Simulation summary

* rhombohedral Ga4Al2PBi5 (No. 146): r2SCAN unit cell volume (hexagonal axes) 1071 Å³, number of atoms in the cell 36, volume per atom 29.74 Å³
* tetragonal WTa3 (No. 123): PW91 unit cell volume 70.73 Å³, number of formula units Z 1
* trigonal CaGaPO (No. 156): TM volume of the unit cell (Z = 1) 70.92 Å³
* tetragonal BePbSb2 (No. 122): HSEsol volume of the unit cell 451.2 Å³, number of formula units Z 4
* tetragonal Fe2CoPt2Ni (No. 99): PET-OMat-S (machine-learned potential) unit cell volume (6 atoms) 77.77 Å³
* trigonal SrAg2Te2 (No. 164): SevenNet-l3i5 (machine-learned potential) conventional cell volume 150.0 Å³, number of formula units Z 1, volume per atom 29.99 Å³
* tetragonal CaVO2 (No. 141): r2SCAN+U volume of the unit cell (16 atoms) 188.5 Å³
* tetragonal TaCu2 (No. 139): SG4 unit cell volume 81.37 Å³, number of formula units Z 2